Calculated properties

Fe₄CoRh (space group C2/m, #12) was studied in r2SCAN, where its elastic tensor component C11 equals 290 GPa, its elastic tensor component C12 equals 154 GPa, its elastic tensor component C13 equals 134 GPa, its elastic tensor component C22 equals 282 GPa, its elastic tensor component C23 equals 159 GPa and its elastic tensor component C33 equals 294 GPa. Within r2SCAN, a film of Rh₂Sn on AlGaN₂(0001) is found to have an interface energy of 1.78 J/m². Within r2SCAN and r2SCAN+rVV10, In₃AsTeSe₂ (space group Cm, #8) is found to have a largest linear electro-optic coefficient of 8.80 pm/V, a maximum n³r of 218 pm/V and a largest n³r divided by the dielectric constant along the field of 15.2 pm/V. Within r2SCAN, Li₂AgPS₄ (space group Pmn2₁, #31) is found to have a zz component of the Li electric-field-gradient tensor in its principal axis system of 0.054 ×10²¹ V/m², a ηQ(Li) of 0.58, a Li quadrupolar coupling constant CQ (absolute value) of 0.053 MHz, a frequency of the uppermost Li NQR line of 0.028 MHz, a zz component of the Ag electric-field-gradient tensor in its principal axis system of 3.44 ×10²¹ V/m² and a ηQ(Ag) of 0.37. Within r2SCAN, TiV₆Cr₂ (space group C2/m, #12) is found to have a magnetization M of 0.21 μB/atom. SrPt(PO₄)₂ (space group C2/m, #12) was studied in HSE06, where its calculated minimum direct energy gap equals 3.82 eV. Within r2SCAN, Sc₅Te₃ (space group P6₃/mcm, #193) (remark: metallic, and in good metals electrons carry most of the heat) is found to have a B/G ratio of 2.42, a longitudinal sound velocity of 4.56 km s⁻¹, a shear sound velocity of 2.35 km s⁻¹, a mean sound velocity vm of 2.64 km s⁻¹, a Debye temp. of 277 K and a lower limit of lattice thermal conductivity of 0.64 W/m-K. Within r2SCAN+U, CoPuO₄(OH)₂ (space group P1̄, #2) is found to have a ΔEf of -1.64 eV atom⁻¹. Sr₂Rh₄GeBi₃ (space group P4̄m2, #115) was studied in r2SCAN, where its magnetization M equals 0.05 μB/atom. MgMo₂O₂(PO₄)₂ (space group P1, #1) was studied in HSE06, where its largest sphere-integrated Mo moment magnitude equals 1.41 μB and its largest sphere-integrated O moment magnitude equals 0.17 μB. TiNb₂Al₂ (space group P4/mbm, #127) was studied in r2SCAN, where its ΔEf equals -0.32 eV atom⁻¹. Within r2SCAN, migration of the K interstitial in wurtzite GaN (q=+1) (remark: this method missed its lab check) is found to have a (0 0 1) in-plane migration barrier of 0.48 eV. The (010) surface of Ca2CoRhO6 (space group P-1) (ending in O over Rh) was studied in r2SCAN, where its workfunction equals 5.99 eV. Within HSE06+SOC, n-type carriers in Rb₂Au₃Tl (space group Pmma, #51) is found to have a 600 K Seebeck coefficient when doped to 1e+18 carriers per cubic centimeter of -8 μV K⁻¹, a 600 K Seebeck coefficient when doped to 1e+19 carriers per cubic centimeter of -8 μV K⁻¹, a 600 K Seebeck coefficient when doped to 1e+20 carriers per cubic centimeter of -11 μV K⁻¹ and a 600 K Seebeck coefficient when doped to 1e+21 carriers per cubic centimeter of -35 μV K⁻¹. Within r2SCAN, CaMgP (space group I4/mmm, #139) is found to have a calculated bandgap energy of 0.00 eV. Within HSE06, Pb₃GeO₅ (space group P2₁, #4) is found to have a lattice thermal conductivity along the a axis at 300 K from the Boltzmann transport equation with HSE06 of 0.68 W/m-K, a lattice contribution to the thermal conductivity along b at 300 K (Boltzmann transport, HSE06 hybrid functional) of 0.66 W/m-K, a lattice thermal cond. κ_latt ∥ c (T = 300 K, HSE06, Boltzmann eq.) of 0.86 W/m-K, a phonon mean free path at 50% cumulative lattice thermal conductivity at 300 K (BTE, HSE06) of 6.3 nm, a directionally averaged lattice thermal conductivity κL of the isotopically pure crystal at 300 K from the HSE06 phonon BTE of 0.74 W/m-K and a Γ_4ph/Γ_total of heat-carrying modes (300 K, BTE, HSE06) of 22.6 %.